formula; space group; functional; result
Co₆Al₅Ga₃; Pm; MACE-MPA-0 (machine-learned potential); volume of the unit cell (14 atoms) 182.1 Å³
CsScS₂; C2/c; r2SCAN; "volume of the unit cell 2084 Å³; number of atoms in the cell 64; volume per atom 32.57 Å³"
Sr₃C₃H₂; Cmcm; r2SCAN; "volume of the unit cell (Z = 4) 587.5 Å³; volume per atom 18.36 Å³"
Mg₃Rh₃Ga₂; Immm; r2SCAN; "volume of the unit cell 240.0 Å³; number of atoms in the cell 16"
Hg₂AsI; R3m; PET-MAD-S 1.6 (machine-learned potential); "volume of the unit cell (hexagonal axes, Z = 3) 411.4 Å³; volume per atom 34.28 Å³"
WC-type MoN; -; PBEsol; "volume of the unit cell 19.80 Å³; number of atoms in the cell 2"
Ba2CoZn4; I4/mmm; r2SCAN; volume of the unit cell (Z = 2) 382.3 Å³
wurtz-stannite Cu₂CdSiSe₄; -; HSE06; volume of the unit cell (16 atoms) 364.3 Å³
CuAlCr₂Se₄; I4̄; r²SCAN+rVV10; "volume of the unit cell 362.2 Å³; number of atoms in the cell 16; volume per atom 22.64 Å³"
Hf₂S₃Se; Pm; HSE06+D3; "volume of the unit cell 281.8 Å³; number of atoms in the cell 12"
rocksalt ScS; Fm3̄m; MACE-MPA-0 (machine-learned potential); "volume of the unit cell 140.9 Å³; number of formula units Z 4"
Mo₆PtAl; Pm3̄; SevenNet-0 (machine-learned potential); "volume of the unit cell 125.1 Å³; number of formula units Z 1"
TiWC; I4̄m2; r2SCAN; "volume of the unit cell (Z = 4) 154.2 Å³; volume per atom 12.85 Å³"
HgPb2Br4; C2/m; r2SCAN; "volume of the unit cell 544.4 Å³; number of atoms in the cell 14"
LuOCl; Pmmn; rev-vdW-DF2; "volume of the unit cell 125.5 Å³; number of formula units Z 2"
Sc3SnC; Pm-3m; PBEsol; "volume of the unit cell (Z = 1) 90.18 Å³; volume per atom 18.04 Å³"
wurtzite GaP; P6₃mc; PBEsol; volume of the unit cell (Z = 2) 80.34 Å³
CoNbF₆; Fm3̄m; PBE; volume of the unit cell (Z = 4) 527.7 Å³
CrRh5; P4/mmm; MS-B86bl; volume of the unit cell (Z = 1) 79.73 Å³
Pb₃Zr₂Se₇; I4/mmm; PBEsol; volume of the unit cell (24 atoms) 660.6 Å³
ScTi₂PtN; I4/mcm; PET-OMAD-S (machine-learned potential); volume of the unit cell (Z = 4) 281.9 Å³
CoSbS; P2₁3; LDA; "volume of the unit cell (Z = 4) 185.9 Å³; volume per atom 15.49 Å³"
Sn₃Bi₂; P3̄m1; r²SCAN+rVV10; "volume of the unit cell (Z = 16) 2806 Å³; volume per atom 35.08 Å³"
TiCu2; P4/nmm; r2SCAN; volume of the unit cell (6 atoms) 79.67 Å³